orthorhombic BeCd2O3 (Imm2), biaxially strained by -2.4% in the (001) plane, cell otherwise fixed
functional: MACE-MPA-0+D3(BJ) (machine-learned potential)
lowest optical phonon at the zone centre (negative if imaginary): 59.28 cm⁻¹